According to AM05, Rb3RhH6 [Fm-3m] has a νH of 0.243, a longitudinal acoustic velocity (polycrystalline average) of 3.537 km s⁻¹, a vt (polycrystal) of 2.061 km s⁻¹ and a Debye temperature ΘD from the average sound velocity of 266.9 K.
At the r²SCAN level, Mn9Si2Ge [P-3m1] shows a νH of 0.058, a longitudinal acoustic velocity (polycrystalline average) of 5.208 km s⁻¹, a vt (polycrystal) of 3.567 km s⁻¹ and a Debye temperature ΘD from the average sound velocity of 493.3 K.